When MgGeO3 ilmenite (temperature: 300) is calculated with Boltzmann equation in the hybrid HSE06, the average lattice thermal conductivity at room temperature (HSE06) is 16.3 W/m-K, the lowest principal lattice thermal conductivity (LTC) at room temperature from an HSE06 phonon BTE calculation is 13.89 W/m-K, the max/min LTC anisotropy at room temperature (DFT-HSE06 + BTE) is 1.26, the mean relative phonon linewidth at room temperature (BTE, HSE06) is 1.21 % and the κ_C/(κ_P + κ_C) at room temperature (phonon BTE, HSE06) is 2.30 %.